In4AsP3 at +1.75% strain by VASP (mBJ) -> log₁₀ C_eeh (direct) -30.39 cm⁶/s, height of the lowest X or L conduction-band minimum 0.784 eV